{"formula": "PdAg6Au5", "sg": "Immm", "xc": "r2SCAN", "resistivity times mean free path along worst axis [×10⁻¹⁶ Ω m²]": 12.9}
{"formula": "Zr2TaMo", "sg": "P4mm", "xc": "r2SCAN", "field gradient Vzz (Ta) [×10²¹ V/m²]": 13.7, "field gradient's asymmetry (Ta)": 0.00, "quadrupole coupling size (Ta) [MHz]": 1053, "highest NQR line (Ta) [MHz]": 226, "field gradient Vzz (Mo) [×10²¹ V/m²]": 4.81, "field gradient's asymmetry (Mo)": 0.00}
{"formula": "Sc6Zn2In", "sg": "Immm", "xc": "r2SCAN", "resistivity times mean free path along worst axis [×10⁻¹⁶ Ω m²]": 82.3}
{"formula": "Ti3Si5C8", "sg": "P3m1", "case": "P atom occupying a C lattice site (site 2 of 8), 3.12% P", "xc": "PBEsol", "net spin moment of the cell [μB]": 1, "largest spin moment on one atom [μB]": 0.127}